Task: estimate the r2SCAN+rVV10 with HSE06 band edges result for As<sub>S</sub> in Nb<sub>2</sub>PS<sub>10</sub> (P2<sub>1</sub>2<sub>1</sub>2) (Wyckoff site 4c, atomic coordinates 0.17, 0.11, 0.6).
Answer: N<sub>unpaired</sub> (q = +1) 0.00, N<sub>unpaired</sub> (q = 0) 1 and N<sub>unpaired</sub> (q = -1) 0.00

Q: What does r2SCAN+rVV10 with HSE06 band edges give for Se on Sn's site in Al4SnSe7 (Pc)?
A: The N<sub>unpaired</sub> (q = +2) is 0.00, the N<sub>unpaired</sub> (q = +1) is 1, the N<sub>unpaired</sub> (q = 0) is 0.00, the N<sub>unpaired</sub> (q = -1) is 1, the N<sub>unpaired</sub> (q = -2) is 0.00 and the N<sub>unpaired</sub> (q = -4) is 0.00.

Task: estimate the r2SCAN with HSE06 band edges result for Eu<sub>Cu</sub> in CuGeAsS (R3m) (remark: further charges may be stable).
Answer: N<sub>unpaired</sub> (q = +1) 7